* Ti2CN (R-3m), copper dissolved at low concentration: DFT-r2SCAN relaxation volume of the Cu solute 9.7 Å³, ΔH_sol(saturation) − ΔH_sol(elemental reference) 0.00 eV